DFT results

Within r2SCAN+rVV10, Ag4SiTe5 in I4 is found to have a wavelength of the reflectance dip of 500 nm and a minimum reflectance of the dip of 33 %. A15 Ta3Au was studied in r2SCAN, where its wavelength of the reflectance dip equals 410 nm and its minimum reflectance of the dip equals 55 %. LaMg4Ni2 in P42/mnm was studied in r2SCAN, where its wavelength of the reflectance dip equals 600 nm and its minimum reflectance of the dip equals 61 %. PdAg2Zn3 in Cmmm was studied in r2SCAN, where its wavelength of the reflectance dip equals 440 nm and its minimum reflectance of the dip equals 28 %. PdGe2 in Pnnm was studied in r2SCAN, where its wavelength of the reflectance dip equals 660 nm and its minimum reflectance of the dip equals 49 %. Within r2SCAN, Y2ScIn in P4/mmm is found to have a wavelength of the reflectance dip of 420 nm and a minimum reflectance of the dip of 33 %. Within r2SCAN, ZrTi5N6 in C2/m is found to have a wavelength of the reflectance dip of 420 nm and a minimum reflectance of the dip of 10 %. Within r2SCAN, Sc6OsTe2 in P-62m is found to have a wavelength of the reflectance dip of 520 nm and a minimum reflectance of the dip of 35 %.